Computed values

NbH10C4OS2Cl3 (P1)
functional: r²SCAN+rVV10
elastic constant C45: -0.3 GPa
elastic constant C46: 0.5 GPa
elastic constant C56: -0.4 GPa

AlCrW2 (Immm)
functional: r2SCAN
elastic constant C44: 88.0 GPa
elastic constant C55: 160 GPa
elastic constant C66: 174 GPa

Ag2HgSnS4 (Pmn21)
functional: r²SCAN+rVV10 and r²SCAN
elastic constant C44: 9.9 GPa
elastic constant C55: 10.4 GPa
elastic constant C66: 9.9 GPa

CdSSeZn (P3m1)
functional: r2SCAN
elastic constant C11: 84.7 GPa
elastic constant C12: 45.0 GPa
elastic constant C13: 41.1 GPa
elastic constant C33: 120 GPa
elastic constant C44: 18.3 GPa
elastic constant C14: -0.5 GPa

BaGe2O5 (Cmce)
functional: r2SCAN
elastic constant C44: 38.7 GPa
elastic constant C55: 42.2 GPa
elastic constant C66: 78.1 GPa

HfMnS5Sr2 (Cmc2_1)
functional: r2SCAN
elastic constant C11: 114 GPa
elastic constant C12: 26.5 GPa
elastic constant C13: 24.9 GPa
elastic constant C22: 79.0 GPa
elastic constant C23: 33.8 GPa
elastic constant C33: 49.1 GPa

Ge2MgSm2 (P4/mbm)
functional: r2SCAN
elastic constant C11: 123 GPa
elastic constant C12: 43.2 GPa
elastic constant C13: 51.7 GPa
elastic constant C33: 135 GPa
elastic constant C44: 77.4 GPa
elastic constant C66: 66.2 GPa

InNb3 (Cmcm)
functional: r2SCAN
elastic constant C11: 202 GPa
elastic constant C12: 115 GPa
elastic constant C13: 141 GPa
elastic constant C22: 263 GPa
elastic constant C23: 81.1 GPa
elastic constant C33: 274 GPa

Mg4IrPtSi2 (P-6m2)
functional: r2SCAN
elastic constant C11: 265 GPa
elastic constant C12: 112 GPa
elastic constant C13: 40.5 GPa
elastic constant C33: 160 GPa
elastic constant C44: 68.9 GPa

Fe5Ni (P4/mmm)
functional: r2SCAN
remark: elastically unstable
elastic constant C11: 316 GPa
elastic constant C12: 61.6 GPa
elastic constant C13: 136 GPa
elastic constant C33: 271 GPa
elastic constant C44: 65.5 GPa
elastic constant C66: -16.4 GPa

As4SiSnZn2 (I-4)
functional: r2SCAN
elastic constant C11: 106 GPa
elastic constant C12: 49.1 GPa
elastic constant C13: 50.9 GPa
elastic constant C33: 105 GPa
elastic constant C44: 53.4 GPa
elastic constant C66: 52.0 GPa

AlNi2Y2 (C2/c)
functional: r2SCAN
elastic constant C11: 146 GPa
elastic constant C12: 69.5 GPa
elastic constant C13: 69.4 GPa
elastic constant C22: 134 GPa
elastic constant C23: 75.1 GPa
elastic constant C33: 143 GPa

O4SrTl2 (Pnma)
functional: r2SCAN
elastic constant C11: 161 GPa
elastic constant C12: 78.3 GPa
elastic constant C13: 85.7 GPa
elastic constant C22: 192 GPa
elastic constant C23: 93.7 GPa
elastic constant C33: 193 GPa

Bi2Se4Sr (Cmcm)
functional: r²SCAN+rVV10
elastic constant C11: 97.9 GPa
elastic constant C12: 39.8 GPa
elastic constant C13: 32.0 GPa
elastic constant C22: 76.3 GPa
elastic constant C23: 44.1 GPa
elastic constant C33: 80.5 GPa

Ba4PdZn3 (Pmm2)
functional: r2SCAN
elastic constant C44: 10.7 GPa
elastic constant C55: 9.6 GPa
elastic constant C66: 4.2 GPa

MoTiZr (Imma)
functional: r2SCAN
elastic constant C11: 252 GPa
elastic constant C12: 90.0 GPa
elastic constant C13: 132 GPa
elastic constant C22: 202 GPa
elastic constant C23: 114 GPa
elastic constant C33: 196 GPa

B2BaSe4 (Cc)
functional: r²SCAN+rVV10
elastic constant C44: 23.2 GPa
elastic constant C55: 22.7 GPa
elastic constant C66: 16.8 GPa
elastic constant C15: -9.7 GPa
elastic constant C25: -2.0 GPa
elastic constant C35: -23.6 GPa

BiCoO6Ru (P312)
functional: r²SCAN+U
elastic constant C11: 282 GPa
elastic constant C12: 116 GPa
elastic constant C13: 86.7 GPa
elastic constant C33: 147 GPa
elastic constant C44: 81.0 GPa
elastic constant C15: 16.8 GPa

Hf2FeGe (P21/m)
functional: r2SCAN
elastic constant C44: 112 GPa
elastic constant C55: 53.7 GPa
elastic constant C66: 104 GPa
elastic constant C15: -8.7 GPa
elastic constant C25: 15.7 GPa
elastic constant C35: -14.1 GPa

CaGa2IrRh (I-4m2)
functional: r2SCAN
elastic constant C11: 177 GPa
elastic constant C12: 73.1 GPa
elastic constant C13: 82.6 GPa
elastic constant C33: 150 GPa
elastic constant C44: 36.9 GPa
elastic constant C66: 64.2 GPa

C4N6Ni (P4_2/mnm)
functional: r2SCAN
remark: elastically unstable
elastic constant C11: 28.2 GPa
elastic constant C12: 31.2 GPa
elastic constant C13: 56.2 GPa
elastic constant C33: 220 GPa
elastic constant C44: 11.4 GPa
elastic constant C66: 23.3 GPa

Ba4Cu3Zn (Pmm2)
functional: r2SCAN
elastic constant C44: 8.8 GPa
elastic constant C55: 7.9 GPa
elastic constant C66: 11.5 GPa

AlCrO6V2 (R3)
functional: r²SCAN+U
elastic constant C15: 23.4 GPa

FeNiO6Si2 (C2/c)
functional: r²SCAN+U
elastic constant C44: 84.1 GPa
elastic constant C55: 43.8 GPa
elastic constant C66: 62.1 GPa
elastic constant C15: 45.8 GPa
elastic constant C25: 31.1 GPa
elastic constant C35: 50.6 GPa